Computed values

Q: What does r2SCAN+rVV10 give for R-3m MoB2(01-12) on Cmcm TiSi2(021)?
A: The work of separation is 2.93 J m-2, the minimum atom–atom distance between film and substrate is 2.10 Å and the contact potential difference V_CPD is -0.681 eV.

Task: estimate the r2SCAN+rVV10 result for a hexagonal MoS2(0001)/cubic AlP(110) junction.
Answer: work of separation 0.250 J m-2, minimum atom–atom distance between film and substrate 3.32 Å and dipole-induced potential shift at the interface 0.0622 eV